DFT results

According to r2SCAN, high-pressure UO3 has a mean net atomic charge of U from Bader analysis of 3.06 e and a mean net atomic charge of O from Bader analysis of -1.02 e.
According to r²SCAN+rVV10, orthorhombic CrSbTe3 [Pnma] has a convex hull distance ΔE_hull of 2 meV per atom, a cohesive energy (E_coh) of 3.10 eV atom⁻¹, a ρ_calc of 6.32 g cm⁻³ and a ΔHf (incl. SOC) of -0.281 eV atom⁻¹.
At the r2SCAN level, cubic ordered Ba0.125Sr0.875 [Fm-3m] shows a shear elastic modulus of 6.5 GPa, an E of 16.5 GPa, a Poisson ratio (ν) of 0.26, a ρ_calc of 2.66 g cm⁻³, a bulk modulus under hydrostatic loading of 11.5 GPa and an A^U of 3.7.
At the r2SCAN level, HfZrTiPd4As4 [Pm] (at 600 K) (remark: metallic, and in good metals electrons carry most of the heat; the lattice part leaves out scattering by electrons, so may be too high) shows a lattice thermal conductivity κL in the a direction of 1.2 W/m·K, a b-axis lattice thermal conductivity of 1.6 W/m·K and a κ_lat (c axis) of 1.6 W/m·K.
According to r2SCAN, tetragonal Nb2RuB2 [P4/mbm] has a Vzz(Nb) of 3.09 ×10²¹ V/m², a niobium electric field gradient (EFG) asymmetry parameter of 0.65, an abs(CQ) for Nb of 23.9 MHz, a highest Nb NQR frequency of 3.84 MHz, a Vzz(Ru) of 1.42 ×10²¹ V/m² and a ruthenium electric field gradient (EFG) asymmetry parameter of 0.00.
According to MACE-MPA-0 (machine-learned potential), tetragonal MnFe2PdPt2 [P4mm] (remark: not the ground state) has an average volume per atom of 14.4 Å³ per atom.
According to LDA, LaZn2InGe [Imm2] has a heat of formation of -0.43 eV atom⁻¹.
At the r2SCAN level, monoclinic Sr2(O2)F2 [C2/m] shows a net spin moment of 0.00 μB per atom.